Computed values

CsNiO (Cmcm) | r²SCAN | net moment per formula unit 0.00 μB
GaNbHfC (P6$_3$mc) | r²SCAN | net moment per formula unit 0.00 μB
Fe$_2$Sb (P4/nmm) | r2SCAN+rVV10 (remark: other calculations of this phase find no net moment) | net moment per formula unit 5.40 μB
CoBaSeSO$_8$ (Cm) | HSE (remark: another spin order may be lower) | net moment per formula unit 3.0 μB
Fe3Ni8 (C2/m) | HSE | net moment per formula unit 15.75 μB
LuHO (F$\bar{4}$3m) | r²SCAN | net moment per formula unit 0.00 μB
KTbF4 (I41/amd) | r²SCAN (remark: 4f moments left out) | net moment per formula unit 0.00 μB
W$_3$SeS$_5$ (Cm) | HSE06+D3 | net moment per formula unit 0.00 μB
BeRe$_5$Zr$_3$ (R$\bar{3}$) | r²SCAN | net moment per formula unit 0.00 μB
YGeSi (Cmcm) | r²SCAN | net moment per formula unit 0.00 μB
InKSe$_2$ (Fdd2) | r2SCAN+rVV10 | net moment per formula unit 0.00 μB
Zn35PtTe36 (Pmm2) | r2SCAN+rVV10 (remark: the magnetic order is undecided) | net moment per formula unit 0.00 μB
MgPH (Pnma) | HSE | net moment per formula unit 0.00 μB
Lu$_2$CaO$_2$F$_4$ (I4/mmm) | HSE | net moment per formula unit 0.00 μB
NiCu$_2$Co (Cmmm) | GGA-PBEsol (remark: another spin order may be lower) | net moment per formula unit 2.07 μB
Sc$_3$B$_5$C (Cmcm) | r²SCAN | net moment per formula unit 0.00 μB
HfLu$_2$O$_5$ (Cm) | r²SCAN | net moment per formula unit 0.00 μB
GaInAlCo$_4$Ge (Pmm2) | r²SCAN (remark: another spin order may be lower) | net moment per formula unit 2.39 μB
In$_8$Ba$_8$O$_{19}$ (Cm) | r²SCAN | net moment per formula unit 0.00 μB
MoTiN$_2$ (R$\bar{3}$m) | r²SCAN | net moment per formula unit 0.00 μB
InNa$_6$F$_{12}$ (R$\bar{3}$) | r²SCAN | net moment per formula unit 3.00 μB
Cu$_2$GeO$_3$ (Cc) | HSE | net moment per formula unit 0.00 μB
InHf$_3$C (Pm$\bar{3}$m) | r²SCAN | net moment per formula unit 0.00 μB
TaInSr$_2$O$_6$ (C2/m) | HSE | net moment per formula unit 0.00 μB